Computed values

Within r2SCAN+U, Cu16Cd7FeO32 [I-4] is found to have an atomic volume of 10.5 Å³/atom. monoclinic Mn3RhAs4 [P2/m] was studied in r2SCAN, where its ħω_p equals 4.05 eV, its rms electron group velocity at E_F equals 5.78 ×10⁵ m/s, its ρ_0 × λ equals 19.2 ×10⁻¹⁶ Ω m², its ħω_p,min equals 3.89 eV, its largest principal value of ω_p equals 4.25 eV and its resistivity–mean free path product along the best axis equals 17.1 ×10⁻¹⁶ Ω m². rhombohedral ordered Sn0.5Ge0.25Si0.25 [R3m] was studied in GW (G₀W₀@r2SCAN), where its calculated lowest direct bandgap equals 0.590 eV. Within HSE06, triclinic C13H12ClNO3S [P-1] is found to have a calculated direct gap E_g^dir of 4.19 eV and a calculated energy gap including spin-orbit interaction of 4.15 eV. Within r2SCAN with HSE06 band edges, Mo on Y's site in Y2Mo3O12 [Pba2] (site 4c at 0.19 0.5 0.47) is found to have a full width at half maximum of the emission band at 300 K for electron capture at charge +2 of 0.61 eV. Within r2SCAN, monoclinic Au8Sn3 [C2/m] is found to have an optical absorption per unit volume of a small spherical particle in water between 400 and 700 nm of 15 μm²/μm³ and an optical absorption per unit volume of a small spherical particle in water between 700 and 1350 nm of 3.2 μm²/μm³. Within HSE06, tantalum hopping between interstitial positions in bixbyite diindium trioxide (charge state +5) (remark: In r2SCAN a form with the displaced host atom further from the guest, or the host further rearranged, lies up to 1.2 eV below the lowest compact form; this method missed its lab check) is found to have an E_mig for diffusion in three dimensions of 1.58 eV. Within r2SCAN, B-divanadium pentoxide is found to have an energy above the hull (EAH) of 49 meV per atom, a cohesive energy per atom of 5.79 eV/atom and a crystallographic density D_x of 4.23 g/cm³. As measured, V2O5 (Pmmn) has a cohesive energy of 5.68 eV per atom (atomization enthalpy at 298 K, from measured heats, thermochemical cycle) and a density of 3.4 g/cm³ (given as relative density).